MgCd3S2Se2 (Fmm2) by GGA-PBEsol => volume of the conventional unit cell 825.8 Å³, number of atoms in the cell 32